Calculated properties

compound; space group; theory; result
CeEr3S6; No. 11; r²SCAN; "Er–S nearest-neighbor distance 2.63 Å; Ce–S nearest-neighbor distance 2.91 Å"
KPdScCl6; No. 149; r²SCAN+rVV10; "Sc–Cl nearest-neighbor distance 2.49 Å; Pd–Cl nearest-neighbor distance 2.52 Å; K–Cl nearest-neighbor distance 3.07 Å"
Na2TcI6; R-3; r²SCAN+rVV10; "Tc–I nearest-neighbor distance 2.75 Å; Na–I nearest-neighbor distance 3.14 Å"
Pd6ZnIn3; No. 11; r²SCAN; "Pd–Zn nearest-neighbor distance 2.59 Å; Pd–In nearest-neighbor distance 2.66 Å"
HoAl3C3; No. 194; r²SCAN; "Al–C nearest-neighbor distance 1.97 Å; Ho–C nearest-neighbor distance 2.53 Å"
CsZnCrSe3; No. 11; r²SCAN+rVV10; "Zn–Se nearest-neighbor distance 2.38 Å; Cr–Se nearest-neighbor distance 2.49 Å; Cs–Se nearest-neighbor distance 3.53 Å"
SrCr(AsO4)2; No. 12; r²SCAN+U; "As–O nearest-neighbor distance 1.65 Å; Cr–O nearest-neighbor distance 1.84 Å; Sr–O nearest-neighbor distance 2.56 Å"
CsSrYCl6; No. 149; r²SCAN+rVV10; "Y–Cl nearest-neighbor distance 2.65 Å; Sr–Cl nearest-neighbor distance 2.88 Å; Cs–Cl nearest-neighbor distance 3.43 Å"
C11H10Cl4N2Pd; No. 2; r²SCAN+rVV10; "H–C nearest-neighbor distance 1.08 Å; N–C nearest-neighbor distance 1.34 Å; C–Cl nearest-neighbor distance 1.78 Å; N–Pd nearest-neighbor distance 2.02 Å; Pd–Cl nearest-neighbor distance 2.30 Å"
Sr2Mg4Zn3Al; No. 115; r²SCAN; "Mg–Zn nearest-neighbor distance 2.71 Å; Mg–Al nearest-neighbor distance 2.76 Å; Sr–Mg nearest-neighbor distance 3.49 Å"
LiBaLuS3; Cmcm; r²SCAN; "Li–S nearest-neighbor distance 2.36 Å; Lu–S nearest-neighbor distance 2.67 Å; Ba–S nearest-neighbor distance 3.16 Å"
La2MgNi2Al3; Cm; r²SCAN; "Ni–Al nearest-neighbor distance 2.42 Å; Mg–Ni nearest-neighbor distance 2.61 Å; La–Ni nearest-neighbor distance 2.80 Å"
Hf2TiFe; No. 44; r²SCAN; "Ti–Fe nearest-neighbor distance 2.49 Å; Hf–Fe nearest-neighbor distance 2.67 Å"
Sr3Mn2RuO9; P-3m1; r²SCAN+U; "Mn–O nearest-neighbor distance 1.92 Å; Ru–O nearest-neighbor distance 1.94 Å; Sr–O nearest-neighbor distance 2.71 Å"
EuScSi2O7; No. 5; r²SCAN; "Si–O nearest-neighbor distance 1.62 Å; Sc–O nearest-neighbor distance 2.09 Å; Eu–O nearest-neighbor distance 2.27 Å"
Ba2GeAsN; No. 11; r²SCAN+rVV10; "Ge–N nearest-neighbor distance 1.84 Å; Ge–As nearest-neighbor distance 2.64 Å; Ba–N nearest-neighbor distance 2.68 Å"
Li3MnN2; Cmcm; r²SCAN; "Mn–N nearest-neighbor distance 1.69 Å; Li–N nearest-neighbor distance 2.05 Å"
MgZr2Ti; P4/mmm; r²SCAN; "Zr–Ti nearest-neighbor distance 3.00 Å; distance between nearest magnesium atoms 3.04 Å"
C20H14ClNO3; P-1; r²SCAN+rVV10; C–Cl nearest-neighbor distance 1.74 Å
Mo5O12F3; No. 1; r²SCAN+U; "Mo–O nearest-neighbor distance 1.74 Å; Mo–F nearest-neighbor distance 1.99 Å"
ScZrCoGe2; No. 12; r²SCAN; "Co–Ge nearest-neighbor distance 2.30 Å; Sc–Ge nearest-neighbor distance 2.72 Å; Zr–Ge nearest-neighbor distance 2.78 Å"
C18H15NO6; No. 2; r²SCAN+rVV10; "C–H nearest-neighbor distance 1.08 Å; C–O nearest-neighbor distance 1.21 Å; O–N nearest-neighbor distance 1.22 Å; distance between nearest carbon atoms 1.38 Å"
NbVO4; No. 15; r²SCAN+U; "Nb–O nearest-neighbor distance 1.94 Å; V–O nearest-neighbor distance 1.95 Å"
La2CoPd3Ge4; No. 99; r²SCAN; "Co–Ge nearest-neighbor distance 2.35 Å; Pd–Ge nearest-neighbor distance 2.51 Å; La–Ge nearest-neighbor distance 3.16 Å; La–Pd nearest-neighbor distance 3.31 Å"
CoRh9Pt2; P4/mmm; r²SCAN; "Co–Rh nearest-neighbor distance 2.64 Å; distance between nearest rhodium atoms 2.64 Å; Rh–Pt nearest-neighbor distance 2.70 Å"
Au6Ga2Al; No. 12; r²SCAN; "Au–Ga nearest-neighbor distance 2.61 Å; Au–Al nearest-neighbor distance 2.70 Å"
Sm3Co4Ge13; No. 223; r²SCAN; "Co–Ge nearest-neighbor distance 2.40 Å; distance between nearest germanium atoms 2.69 Å; Sm–Ge nearest-neighbor distance 3.08 Å"
CsRb2PtO4; No. 71; r²SCAN; "Pt–O nearest-neighbor distance 1.89 Å; Rb–O nearest-neighbor distance 2.85 Å; Cs–O nearest-neighbor distance 3.17 Å"
BaS2O7; P-1; r²SCAN; "S–O nearest-neighbor distance 1.44 Å; Ba–O nearest-neighbor distance 2.62 Å"
ScPd2Ge3; No. 139; r²SCAN; "Pd–Ge nearest-neighbor distance 2.38 Å; Sc–Ge nearest-neighbor distance 3.01 Å"
Y3Fe6Co2Ni; No. 166; r²SCAN; "Fe–Co nearest-neighbor distance 2.43 Å; Fe–Ni nearest-neighbor distance 2.58 Å; Y–Co nearest-neighbor distance 2.96 Å; Y–Fe nearest-neighbor distance 2.98 Å"
EuRhF6; No. 2; r²SCAN; "Rh–F nearest-neighbor distance 1.96 Å; Eu–F nearest-neighbor distance 2.26 Å"